1. Ni3AgInBi in P-6m2: PET-OMat-S (machine-learned potential) volume of the unit cell 100.4 Å³, number of formula units Z 1
2. Ag2AlInSeS3 in No. 1: PBEsol unit-cell volume (8 atoms) 184.0 Å³
3. Y2Ag2In3 in No. 12: r2SCAN volume of the unit cell 328.1 Å³, number of atoms in the cell 14
4. calcium hexafluorophosphate (Ca(PF6)2) in No. 115: r2SCAN+rVV10 volume of the conventional unit cell 190.3 Å³, number of atoms in the cell 15, volume per atom 12.69 Å³
5. LaH2F in No. 191: r2SCAN volume of the conventional unit cell 70.42 Å³, number of atoms in the cell 4
6. cubic boron monophosphide: LDA unit cell volume 90.13 Å³, number of formula units Z 4, volume per atom 11.27 Å³
7. Ag3AuS2 in No. 214: r2SCAN unit cell volume 934.1 Å³, number of atoms in the cell 48
8. Ni2CoSn in F-43m: revPBE (remark: not the ground state) cell volume V (16 atoms) 213.7 Å³
9. NaSrP in No. 189: r2SCAN cell volume V (Z = 3) 228.2 Å³
10. RbMgAuTe2 in No. 67: vdW-DF3-opt2 unit-cell volume 667.4 Å³, number of formula units Z 4, volume per atom 33.37 Å³
11. D024 ZrPd3 in No. 194: r2SCAN+D3 volume of the conventional unit cell 251.7 Å³, number of formula units Z 4
12. AgInSiTe4 in I-4: HSE06+D3 cell volume 418.3 Å³, number of atoms in the cell 14
13. LiZrPdIn in No. 216: HSE06 unit-cell volume (16 atoms) 274.2 Å³
14. Fe6Cr2MoMn3 in No. 71: PBEsol unit cell volume (Z = 2) 268.7 Å³
15. BaY2F8 in C2/m: r2SCAN volume of the conventional unit cell (Z = 2) 308.0 Å³
16. zinc blende cadmium monosulfide: PBEsol volume of the unit cell 198.5 Å³, number of formula units Z 4